| Crystal | Symmetry | Case | Method | Remark | Result |
|---|---|---|---|---|---|
| Mn3V2Ti | #123 | - | DFT-r2SCAN | - | volume dependence of the magnetic moment, ∂ln m/∂ln V 3.24; bulk modulus of elasticity 55.4 GPa |
| YCuGa2 | R-3m | - | DFT-r2SCAN | - | principal EFG component Vzz at the Ga site -0.28 ×10²¹ V/m²; η of the EFG at Ga 0.00; Ga quadrupolar coupling magnitude 1.18 MHz; frequency of the uppermost Ga NQR line 0.589 MHz |
| ZrHfO4 | #7 | (Mg_Hf–Ti_Hf) defect complex, alloy in an ordered configuration | DFT-r2SCAN | the host may rearrange around Mg_Hf–Ti_Hf(+2); the host may rearrange around Mg_Hf–Ti_Hf(+1) | trap level Et − Ev (2+/+) -0.15 eV |
| Ga3AgPt4Y2 | #115 | - | DFT-r2SCAN | - | Re(ε) at 633 nm -6.0; optical dielectric constant (imaginary part, 633 nm) 13 |
| SrO2 | #136 | - | DFT-r2SCAN | - | band gap Eg neglecting spin-orbit coupling (r2SCAN) 4.09 eV |
| Ba0.095Pb0.905TiO3 | #99 | randomly mixed alloy | DFT-r2SCAN | - | average Ba–O nearest-neighbor distance 2.76 Å; average Pb–O nearest-neighbor distance 2.65 Å |
| Mg3LaCs2F12 | #166 | - | DFT-r2SCAN | - | computed electronic band gap 0.00 eV |
| Sn2GeS6 | P-3m1 | - | DFT (LDA) | - | ΔHf -0.50 eV per atom |
| GaSm3 | #221 | - | DFT-r2SCAN | - | partial DOS of Sm 5d states at EF per eV and Sm atom 1.33; partial DOS of Ga 4s states at EF per eV and Ga atom 0.006; partial DOS of Ga 4p states at EF per eV and Ga atom 0.28 |
| TiAlLa3S7 | #173 | (11-20) face, top layer La, then LaS2 | DFT-r2SCAN | - | mean of the two principal surface stresses (tension positive) 0.3 N/m |
| BaTiSi3O9(0001) [P-6c2]/Ba2ZnN2(110) [I4/mmm] | - | - | r2SCAN+rVV10 | - | shortest film–substrate distance 1.67 Å; interfacial dipole 2.38 eV |
| Ni3Cs2Se4 | #69 | - | r2SCAN+rVV10 | - | computed smallest direct band-gap energy Eg,dir 1.04 eV |